Computed values

Calculations on a dilute Cu solute in Ta4VSi3 in I4/mcm with DFT (PBEsol) yield a solution enthalpy ΔH_sol of copper of 0.62 eV, a ΔH_sol(Cu) at saturation of 0.74 eV, a lattice volume change per dissolved copper atom of -0.1 Å^3 and a solution enthalpy difference (at saturation minus from the element) of 0.12 eV.